| Formula | Space group | System | Theory | Remark | Result |
|---|---|---|---|---|---|
| a-Sb–Se–S (19 at.% Sb, 38 at.% Se and 43 at.% S) | - | - | r2SCAN+rVV10 | a learned potential made the glass | harmonic heat capacity (500 K) 0.362 J/(g K); harmonic heat capacity (600 K) 0.365 J/(g K) |
| KCoRuP2 | I-4m2 | - | r²SCAN | - | formation energy -0.7 eV per atom |
| Ca<sub>2</sub>Ni<sub>4</sub>Ge<sub>3</sub>P | P-4m2 | - | r²SCAN | - | field gradient Vzz (Ca) -0.64 ×10²¹ V/m²; field gradient's asymmetry (Ca) 0.77; quadrupole coupling size (Ca) 0.631 MHz; highest NQR line (Ca) 0.127 MHz; field gradient Vzz (P) -4.97 ×10²¹ V/m²; field gradient's asymmetry (P) 0.00 |
| CsCrSb<sub>2</sub>S<sub>7</sub> | C2 | spin-parallel state | TASK | - | net magnetic moment 0.3 μB per atom |